First-principles data

DFT (PBE) gives orthorhombic La₇Pt₉Bi₂ in Cmmm, No. 65 a density of 11.71 g/cm³, an energy above competing phases of 30 meV/atom, a cohesive energy of 5.76 eV/atom and a states at Fermi level of 0.52 per eV per atom.
rev-vdW-DF2 gives orthorhombic GeNCl in Pca2₁, No. 29 a net moment of 0.00 μB/atom.
r²SCAN+rVV10 predicts that hexagonal dihafnium selenide (Hf₂Se) in P6₃/mmc, No. 194 has a volume of 20.6 Å³/atom.
DFT (PBEsol) gives hexagonal Rh₃Cu in P6̄m2, No. 187 (remark: without LO-TO splitting) a top optical phonon of 258 cm-1.
r²SCAN+rVV10 predicts that monoclinic BaTeI in P2₁/c, No. 14 has a density of 5.51 g/cm³, an energy above competing phases of -18 meV/atom and a cohesive energy of 3.84 eV/atom.
an optimally tuned hybrid with spin-orbit coupling predicts that orthorhombic bismuth oxysulphide (Bi₂O₂S) in Pnnm, No. 58 has a calculated band gap of 1.26 eV.
HSE06@PBE predicts that tetragonal CdZnS₂ in P4̄m2, No. 115 (+2.4% equibiaxial strain in (001), other strain components zero) has a calculated band gap of 2.38 eV.
r²SCAN+rVV10 gives monoclinic Na₃Cu₄Se₄ in P2/m, No. 10 an energy of formation of -0.68 eV/atom.
r²SCAN+U predicts that tetragonal ferric antimonate (FeSbO₄) in P4̄2₁m, No. 113 has a largest atomic moment of 4.01 μB, a magnetisation of 0.00 T and a lead of parallel spins over the best other order of -87 meV per magnetic atom.
AM05 gives a sheet of WMoS₄ an ionization energy of 5.75 eV.
r²SCAN+rVV10 gives orthorhombic BaSb₂N₄ in Pnma, No. 62 a volume of 13.8 Å³/atom.
DFT (r2SCAN) gives tetragonal Ti₃Fe₂H₂ in I4/mmm, No. 139 an energy of formation of -0.33 eV/atom.